We ran r2SCAN on Mg₈Rh₂Zn intermetallic (C2/m, monoclinic) and found that its unit cell volume is 400.6 Å³ and its number of atoms in the cell is 22.
When ordered Sc₀.₄In₀.₄Al₀.₂N (R3̄m, rhombohedral) is calculated with r2SCAN, the conventional cell volume (hexagonal axes, 30 atoms) is 337.6 Å³.
We ran Stillinger-Weber (force field) on Cd₄S₂SeTe (P3m1, trigonal) and found that its volume of the unit cell is 220.9 Å³ and its number of formula units Z is 1.
When In₂GaBN₄ (P3m1, trigonal) is calculated with GFN1-xTB (tight binding), the volume of the conventional unit cell is 207.4 Å³ and the number of formula units Z is 2.
When cubic arsenic trioxide is calculated with rev-vdW-DF2, the conventional cell volume is 1306 Å³, the number of formula units Z is 16 and the volume per atom is 16.32 Å³.
We ran HSE06 on calcium orthovanadate (C2/m, monoclinic) and found that its conventional cell volume (Z = 2) is 341.8 Å³ and its volume per atom is 13.15 Å³.
When rhombohedral sodium niobate (R3c, rhombohedral) is calculated with PET-OMAD-S (machine-learned potential), the volume of the unit cell (hexagonal axes, 30 atoms) is 359.5 Å³.
We ran PET-OMat-S (machine-learned potential) on TlVS₂O₈ (C2/m, monoclinic) and found that its unit cell volume is 371.3 Å³ and its number of formula units Z is 2.
We ran r2SCAN on SrIrCuAl5 (Imm2) and found that its unit cell volume is 293.8 Å³ and its number of atoms in the cell is 16.
We ran HISS on WRh₂Cu intermetallic (I4/mmm, tetragonal) and found that its cell volume is 107.2 Å³ and its number of formula units Z is 2.
We ran r2SCAN+rVV10 on the thallium ruthenium telluride TlRu₃Te₃ (P6₃/m, hexagonal) and found that its unit cell volume (Z = 2) is 335.0 Å³.
When Li₇SrCo₁₀Al₁₂ intermetallic (P4/nmm, tetragonal) is calculated with r2SCAN, the cell volume V is 883.2 Å³ and the number of formula units Z is 2.
We ran r2SCAN on beryllium sulfate (I4̄3d, cubic) and found that its volume of the unit cell (Z = 12) is 878.4 Å³ and its volume per atom is 12.20 Å³.
We ran r2SCAN on the yttrium scandium sulfide YScS (Pmmn, orthorhombic) and found that its unit cell volume is 140.7 Å³ and its number of formula units Z is 2.
We ran PBEsol on the ruthenium silver fluoride RuAgF₆ (P3̄1c, trigonal) and found that its unit cell volume (Z = 2) is 240.6 Å³ and its volume per atom is 15.04 Å³.
We ran r2SCAN+D3(BJ) on HfZrS2Te2 (Cm) and found that its unit cell volume is 325.4 Å³ and its number of atoms in the cell is 12.